{"compound": "Re3SnSbAs5", "space_group": "Fmm2", "method": "r2SCAN", "ion-clamped dielectric constant": 21.97}
{"compound": "RbPb2Cl5", "space_group": "I4/mcm", "method": "r²SCAN+rVV10", "net magnetic moment μ [Bohr magnetons per atom]": 0.00}